HSE06 hybrid DFT predicts that calcium beryllium fluoride (CaBeF4) [I4_1/amd] has a cell volume V (Z = 4) of 292.3 Å³.

r²SCAN+rVV10 predicts that sodium palladium oxide (Na2PdO3) [C2/m] has a unit-cell volume of 261.1 Å³ and a number of atoms in the cell of 24.

r2SCAN meta-GGA gives CaAu2Ga [Cmcm] a cell volume (16 atoms) of 319.7 Å³ and a volume per atom of 19.98 Å³.

HSEsol+SOC gives the Ca-Ag-Zn compound CaAg3Zn2 [Cmmm] a unit cell volume of 227.4 Å³, a number of formula units Z of 2 and a volume per atom of 18.95 Å³.

AM05 gives half-Heusler LiAlSn a cell volume (12 atoms) of 263.8 Å³.

DFT (PBEsol) gives sodium indium oxide (NaInO2) [P6_3/mmc] a cell volume of 121.5 Å³ and a number of formula units Z of 2.

HSE06 hybrid DFT predicts that Gd2Ge2O7 [P4_12_12] has a unit cell volume (Z = 4) of 596.6 Å³ and a volume per atom of 13.56 Å³.

r²SCAN+rVV10 predicts that the Ti-Mo compound Ti3Mo2 [I4/mmm] has a cell volume V of 160.6 Å³ and a number of formula units Z of 2.

MS0 gives Pt5Au [P4/mmm] a conventional cell volume of 90.23 Å³ and a number of atoms in the cell of 6.

r2SCAN meta-GGA predicts that WTl2OF5 [I4mm] has a volume of the unit cell (18 atoms) of 327.9 Å³.

r2SCAN meta-GGA gives lutetium iridium oxide (Lu2IrO6) [P4_2/mnm] a volume of the conventional unit cell (Z = 2) of 231.3 Å³.

r²SCAN+rVV10 gives the Mn-Ga compound MnGa [P2_13] a cell volume V of 114.3 Å³ and a number of formula units Z of 4.